According to r2SCAN+rVV10, amorphous GeSeS (atomic ratio Ge:Se:S = 8:9:83) (remark: a learned potential made the glass) has a constant-volume specific heat (harmonic approximation, 500 K) of 0.601 kJ/(kg K) and a constant-volume specific heat (harmonic approximation, 600 K) of 0.610 kJ/(kg K).

According to r2SCAN+rVV10, amorphous Ta88Sc12 oxide (remark: a learned potential made the glass) has a constant-volume specific heat (harmonic approximation, 500 K) of 0.366 kJ/(kg K) and a constant-volume specific heat (harmonic approximation, 600 K) of 0.379 kJ/(kg K).

According to r2SCAN+rVV10, amorphous Al₃₂La₈O₆₀ (remark: a learned potential made the glass) has a constant-volume specific heat (harmonic approximation, 100 K) of 0.201 kJ/(kg K), a constant-volume specific heat (harmonic approximation, 150 K) of 0.324 kJ/(kg K), a constant-volume specific heat (harmonic approximation, 200 K) of 0.428 kJ/(kg K), a constant-volume specific heat (harmonic approximation, 250 K) of 0.512 kJ/(kg K), a constant-volume specific heat (harmonic approximation, 300 K) of 0.578 kJ/(kg K) and a constant-volume specific heat (harmonic approximation, 400 K) of 0.668 kJ/(kg K).

According to r2SCAN+rVV10, amorphous Zr₂₈.₃Ba₇.₅O₆₄.₂ (remark: a learned potential made the glass) has a constant-volume specific heat (harmonic approximation, 100 K) of 0.178 kJ/(kg K), a constant-volume specific heat (harmonic approximation, 150 K) of 0.268 kJ/(kg K), a constant-volume specific heat (harmonic approximation, 200 K) of 0.336 kJ/(kg K), a constant-volume specific heat (harmonic approximation, 250 K) of 0.385 kJ/(kg K), a constant-volume specific heat (harmonic approximation, 300 K) of 0.419 kJ/(kg K) and a constant-volume specific heat (harmonic approximation, 400 K) of 0.462 kJ/(kg K).

According to r2SCAN+rVV10, amorphous C:H (52 at.% C and 48 at.% H, 1.693 g/cc) (remark: a learned potential made the glass) has a constant-volume specific heat (harmonic approximation, 100 K) of 0.266 kJ/(kg K), a constant-volume specific heat (harmonic approximation, 150 K) of 0.462 kJ/(kg K), a constant-volume specific heat (harmonic approximation, 200 K) of 0.662 kJ/(kg K), a constant-volume specific heat (harmonic approximation, 250 K) of 0.867 kJ/(kg K), a constant-volume specific heat (harmonic approximation, 300 K) of 1.08 kJ/(kg K) and a constant-volume specific heat (harmonic approximation, 400 K) of 1.47 kJ/(kg K).

At the r2SCAN+rVV10 level, amorphous InGeS (atomic ratio In:Ge:S = 10:5:85) (remark: a learned potential made the glass) shows a constant-volume specific heat (harmonic approximation, 100 K) of 0.314 kJ/(kg K), a constant-volume specific heat (harmonic approximation, 150 K) of 0.404 kJ/(kg K), a constant-volume specific heat (harmonic approximation, 200 K) of 0.461 kJ/(kg K), a constant-volume specific heat (harmonic approximation, 250 K) of 0.497 kJ/(kg K), a constant-volume specific heat (harmonic approximation, 300 K) of 0.521 kJ/(kg K) and a constant-volume specific heat (harmonic approximation, 400 K) of 0.547 kJ/(kg K).

At the r2SCAN+rVV10 level, amorphous Al–O–P (21.7 at.% Al, 65.2 at.% O and 13 at.% P) (remark: a learned potential made the glass) shows a constant-volume specific heat (harmonic approximation, 100 K) of 0.255 kJ/(kg K), a constant-volume specific heat (harmonic approximation, 150 K) of 0.411 kJ/(kg K), a constant-volume specific heat (harmonic approximation, 200 K) of 0.545 kJ/(kg K), a constant-volume specific heat (harmonic approximation, 250 K) of 0.657 kJ/(kg K), a constant-volume specific heat (harmonic approximation, 300 K) of 0.749 kJ/(kg K) and a constant-volume specific heat (harmonic approximation, 400 K) of 0.885 kJ/(kg K).

According to r2SCAN+rVV10, amorphous Si₃₂.₁Ca₇.₅O₃₇.₄N₂₂.₉ (remark: a learned potential made the glass; the cells have voids) has a constant-volume specific heat (harmonic approximation, 100 K) of 0.237 kJ/(kg K), a constant-volume specific heat (harmonic approximation, 150 K) of 0.386 kJ/(kg K), a constant-volume specific heat (harmonic approximation, 200 K) of 0.515 kJ/(kg K), a constant-volume specific heat (harmonic approximation, 250 K) of 0.623 kJ/(kg K), a constant-volume specific heat (harmonic approximation, 300 K) of 0.712 kJ/(kg K) and a constant-volume specific heat (harmonic approximation, 400 K) of 0.846 kJ/(kg K).

According to r2SCAN+rVV10, amorphous Si₃₆.₉Sr₃.₆O₂₃.₈N₃₅.₇ (remark: a learned potential made the glass) has a constant-volume specific heat (harmonic approximation, 500 K) of 0.873 kJ/(kg K) and a constant-volume specific heat (harmonic approximation, 600 K) of 0.934 kJ/(kg K).

At the DFT-r2SCAN level, amorphous FeSiB (atomic ratio Fe:Si:B = 68:20:12) (remark: a learned potential made the glass; some cells are partly ordered) shows a constant-volume specific heat (harmonic approximation, 100 K) of 0.235 kJ/(kg K), a constant-volume specific heat (harmonic approximation, 150 K) of 0.344 kJ/(kg K), a constant-volume specific heat (harmonic approximation, 200 K) of 0.410 kJ/(kg K), a constant-volume specific heat (harmonic approximation, 250 K) of 0.451 kJ/(kg K), a constant-volume specific heat (harmonic approximation, 300 K) of 0.478 kJ/(kg K) and a constant-volume specific heat (harmonic approximation, 400 K) of 0.508 kJ/(kg K).

According to DFT-r2SCAN, a-B20Co31Fe39Ta10 (remark: a learned potential made the glass) has a constant-volume specific heat (harmonic approximation, 500 K) of 0.390 kJ/(kg K) and a constant-volume specific heat (harmonic approximation, 600 K) of 0.396 kJ/(kg K).

According to DFT-r2SCAN, amorphous TiCuB (atomic ratio Ti:Cu:B = 57:33:10) (remark: a learned potential made the glass) has a constant-volume specific heat (harmonic approximation, 500 K) of 0.486 kJ/(kg K) and a constant-volume specific heat (harmonic approximation, 600 K) of 0.491 kJ/(kg K).

According to r2SCAN+rVV10, amorphous Ge44Sb20Se36 (remark: a learned potential made the glass) has a constant-volume specific heat (harmonic approximation, 100 K) of 0.207 kJ/(kg K), a constant-volume specific heat (harmonic approximation, 150 K) of 0.246 kJ/(kg K), a constant-volume specific heat (harmonic approximation, 200 K) of 0.265 kJ/(kg K), a constant-volume specific heat (harmonic approximation, 250 K) of 0.275 kJ/(kg K), a constant-volume specific heat (harmonic approximation, 300 K) of 0.280 kJ/(kg K) and a constant-volume specific heat (harmonic approximation, 400 K) of 0.286 kJ/(kg K).

At the DFT-r2SCAN level, amorphous CoFeTaNb (atomic ratio Co:Fe:Ta:Nb = 49:23:15:13) (remark: a learned potential made the glass; some cells are partly ordered) shows a constant-volume specific heat (harmonic approximation, 100 K) of 0.185 kJ/(kg K), a constant-volume specific heat (harmonic approximation, 150 K) of 0.239 kJ/(kg K), a constant-volume specific heat (harmonic approximation, 200 K) of 0.265 kJ/(kg K), a constant-volume specific heat (harmonic approximation, 250 K) of 0.279 kJ/(kg K), a constant-volume specific heat (harmonic approximation, 300 K) of 0.287 kJ/(kg K) and a constant-volume specific heat (harmonic approximation, 400 K) of 0.296 kJ/(kg K).

At the DFT-r2SCAN level, amorphous FeGaB (atomic ratio Fe:Ga:B = 66:8:26) (remark: a learned potential made the glass) shows a constant-volume specific heat (harmonic approximation, 500 K) of 0.515 kJ/(kg K) and a constant-volume specific heat (harmonic approximation, 600 K) of 0.525 kJ/(kg K).

According to r2SCAN+rVV10, amorphous Hf₂₂.₉Lu₆.₂Ta₃.₁La₂.₁O₆₅.₈ (remark: a learned potential made the glass) has a constant-volume specific heat (harmonic approximation, 100 K) of 0.120 kJ/(kg K), a constant-volume specific heat (harmonic approximation, 150 K) of 0.174 kJ/(kg K), a constant-volume specific heat (harmonic approximation, 200 K) of 0.217 kJ/(kg K), a constant-volume specific heat (harmonic approximation, 250 K) of 0.248 kJ/(kg K), a constant-volume specific heat (harmonic approximation, 300 K) of 0.271 kJ/(kg K) and a constant-volume specific heat (harmonic approximation, 400 K) of 0.301 kJ/(kg K).

At the r2SCAN+rVV10 level, amorphous In₁₇.₈Sn₁₃.₄Si₅.₁O₆₃.₇ (remark: a learned potential made the glass) shows a constant-volume specific heat (harmonic approximation, 500 K) of 0.460 kJ/(kg K) and a constant-volume specific heat (harmonic approximation, 600 K) of 0.476 kJ/(kg K).

At the r2SCAN+rVV10 level, amorphous In₂₈.₇Zn₁₄.₁O₅₇.₂ (remark: a learned potential made the glass) shows a constant-volume specific heat (harmonic approximation, 500 K) of 0.446 kJ/(kg K) and a constant-volume specific heat (harmonic approximation, 600 K) of 0.457 kJ/(kg K).

According to r2SCAN+rVV10, amorphous Zr₁₈.₂Ta₁₁.₃Ti₁.₉O₆₈.₆ (remark: a learned potential made the glass) has a constant-volume specific heat (harmonic approximation, 100 K) of 0.153 kJ/(kg K), a constant-volume specific heat (harmonic approximation, 150 K) of 0.234 kJ/(kg K), a constant-volume specific heat (harmonic approximation, 200 K) of 0.298 kJ/(kg K), a constant-volume specific heat (harmonic approximation, 250 K) of 0.346 kJ/(kg K), a constant-volume specific heat (harmonic approximation, 300 K) of 0.381 kJ/(kg K) and a constant-volume specific heat (harmonic approximation, 400 K) of 0.427 kJ/(kg K).

According to r2SCAN+rVV10, amorphous BN:H (74 at.% B, 8 at.% N and 18 at.% H, 2.446 g/cc) (remark: a learned potential made the glass; the glass is under strong stress) has a constant-volume specific heat (harmonic approximation, 500 K) of 1.73 kJ/(kg K) and a constant-volume specific heat (harmonic approximation, 600 K) of 1.92 kJ/(kg K).

At the r2SCAN+rVV10 level, amorphous Ta56Ti44 oxide (remark: a learned potential made the glass) shows a constant-volume specific heat (harmonic approximation, 500 K) of 0.453 kJ/(kg K) and a constant-volume specific heat (harmonic approximation, 600 K) of 0.470 kJ/(kg K).

According to r2SCAN+rVV10, amorphous Nb₂₂.₆Bi₈.₄O₆₉ (remark: a learned potential made the glass) has a constant-volume specific heat (harmonic approximation, 100 K) of 0.174 kJ/(kg K), a constant-volume specific heat (harmonic approximation, 150 K) of 0.251 kJ/(kg K), a constant-volume specific heat (harmonic approximation, 200 K) of 0.309 kJ/(kg K), a constant-volume specific heat (harmonic approximation, 250 K) of 0.352 kJ/(kg K), a constant-volume specific heat (harmonic approximation, 300 K) of 0.384 kJ/(kg K) and a constant-volume specific heat (harmonic approximation, 400 K) of 0.425 kJ/(kg K).

At the r2SCAN+rVV10 level, amorphous Sn₂₁.₄Ga₆.₉Hf₃.₄Si₂.₈O₆₅.₅ (remark: a learned potential made the glass) shows a constant-volume specific heat (harmonic approximation, 500 K) of 0.460 kJ/(kg K) and a constant-volume specific heat (harmonic approximation, 600 K) of 0.477 kJ/(kg K).

At the r2SCAN+rVV10 level, amorphous AgGeAsSe (atomic ratio Ag:Ge:As:Se = 21:9:23:47) (remark: a learned potential made the glass) shows a constant-volume specific heat (harmonic approximation, 500 K) of 0.294 kJ/(kg K) and a constant-volume specific heat (harmonic approximation, 600 K) of 0.295 kJ/(kg K).